{"formula": "CsRbIn2Cl6", "sg": "F-43m", "xc": "GGA-PBEsol", "unit cell volume [Å³]": 1280, "number of atoms in the cell": 40}
{"formula": "In3Ga2AsSb4", "sg": "R3m", "xc": "PET-OMAD-S (machine-learned potential)", "unit cell volume (hexagonal axes) [Å³]": 925.6, "number of formula units Z": 3, "volume per atom [Å³]": 30.85}
{"formula": "SrAuAs", "sg": "P63/mmc", "xc": "r²SCAN", "unit cell volume (Z = 2) [Å³]": 148.9}
{"formula": "Ag2WBr6", "sg": "R-3", "xc": "LDA", "unit cell volume (hexagonal axes) [Å³]": 674.1, "number of atoms in the cell": 27, "volume per atom [Å³]": 24.97}